Formula  Functional  Remark  Conduction offset (film less substrate) [eV]
cubic CdS(110) deposited on cubic CdSe(110)  HSE06  this method missed its lab check  0.11